DFT results

formula, symmetry, case, theory, Λ_median of heat-carrying phonons [nm], thermal-conductivity-weighted median phonon group velocity [km/s], median τ of heat-carrying phonons [ps]
TbWB4, Pbam, at 300 K, DFT (r2SCAN), 240, 3.8, 65